We ran TM on the point defect Ca_Nb in AlCNb₂ MAX phase (site fraction 1/16) (remark: doubtful: it includes the strain energy of another functional's geometry) and found that its substitution energy is 2.4 eV. When Al₂CoCuIr₂Zr₂ (P-4m2, no. 115) is calculated with r²SCAN, the sizes of spin moments (with spin-orbit coupling, Co) is 1.58 μB. When Y6Ru5Pt (Immm) is calculated with r²SCAN, the interband ε2 (0.5 eV) is 57, the interband ε2 (0.75 eV) is 20, the interband ε2 (1 eV) is 14, the interband ε2 (1.25 eV) is 14, the interband ε2 (1.5 eV) is 15 and the interband ε2 (2 eV) is 11. When In0.1875Al0.0625Ga0.75As/In0.25Ga0.75As on GaAs(001) is calculated with HSE06 with spin–orbit coupling, the electron barrier from the first layer into the second is -0.109 eV, the hole barrier from the first layer into the second is -0.0629 eV, the calculated first layer's gap is 1.12 eV and the calculated second layer's gap is 0.950 eV. We ran LAK on NTa₂Zr (P4/nmm, no. 129) and found that its volume is 16 Å³/atom. When GaHSSi₂ (R3m, no. 160) is calculated with r2SCAN+rVV10, the mean Bader charge (Ga) is 0.91 e, the mean Bader charge (Si) is 0.31 e, the mean Bader charge (H) is -0.64 e and the mean Bader charge (S) is -0.90 e. We ran r2SCAN+U on Cl₅O₂U₂ (Cmmm, no. 65) and found that its bulk modulus is 48 GPa. We ran r2SCAN+rVV10 on the (001) facet of Cr₂I₂SSe (P2₁/m, no. 11) and found that its surface ionization energy is 5.8 eV. We ran r²SCAN on Ho₂Zn₁₇ (R-3m, no. 166) and found that its formation energy is -0.3 eV/atom. We ran rev-vdW-DF2 on S₂Sb₂Te (C2/m, no. 12) and found that its volume is 28 Å³/atom. When Si on C's site next to interstitial H in 4H-SiC (P63mc) is calculated with HSE, the binding energy (positive if they attract) (Fermi level at the valence band's top) is 0.15 eV, the binding energy (positive if they attract) (Fermi level at mid-gap) is 0.45 eV, the binding energy (positive if they attract) (Fermi level at the conduction band's bottom) is 0.29 eV and the binding energy (positive if they attract) (between neutral defects) is 0.67 eV. When the point defect Ga_Si in β-moly disilicide is calculated with r2SCAN with HSE06 band edges (remark: Its formation energy is below zero at every Fermi level, so either the crystal takes up this defect in bulk, or a competing phase that would limit it isn't listed), the transition level above valence band (0/-1) is 0.00 eV and the transition level below conduction band (0/-1) is 0.54 eV. When Ba₄O₁₂Pa₃V (Im-3m, no. 229) is calculated with r²SCAN, the mean interband ε2 from 800 to 2500 nm is 0.25. When BiCaO₁₂P₃Ti (R3c, no. 161) is calculated with r2SCAN with spin–orbit coupling, the valence spin splitting is 7 meV, the valence spin splitting coefficient α is 0.13 eV Å and the conduction spin splitting is 0.00 meV. We ran r2SCAN+rVV10 on Dy4MgS7 (C2/m) and found that its density is 5.65 g/cm³ and its energy above competing phases is 38 meV/atom. We ran r²SCAN on InNi₂Sc₄Si₄ (C2/m, no. 12) and found that its quadrupole coupling size (In) is 74.8 MHz and its highest NQR line (In) is 11.8 MHz.